DFT results

rock-salt NZr, calculated at 600 K | r2SCAN meta-GGA | cubic forces at classical thermal displacements percent of harmonic: 19 | four phonon percent of heat carrying phonons scattering: 41 | tunnelling percent of conductivity: 0.00